{"compound": "Ti3Se4", "space_group": "#176", "system": "(11-20) surface plane, slab: large", "method": "the study of adsorption in BEEF-vdW (on RPBE's structures)", "standard deviation of the hydrogen adsorption energy over the BEEF-vdW ensemble [eV]": 0.12}
{"compound": "melt-quenched amorphous Ta0.68Hf0.32O2.34", "method": "r2SCAN+rVV10", "remark": "a learned potential made the glass; this method failed its lab check; its conductivities tend to be low", "Allen-Feldman thermal conductivity at 100 K [W m⁻¹ K⁻¹]": 0.342, "Allen-Feldman thermal conductivity at 150 K [W m⁻¹ K⁻¹]": 0.457, "Allen-Feldman thermal conductivity at 200 K [W m⁻¹ K⁻¹]": 0.544, "Allen-Feldman thermal conductivity at 250 K [W m⁻¹ K⁻¹]": 0.608, "Allen-Feldman thermal conductivity at 400 K [W m⁻¹ K⁻¹]": 0.721, "Allen-Feldman thermal conductivity at 500 K [W m⁻¹ K⁻¹]": 0.759}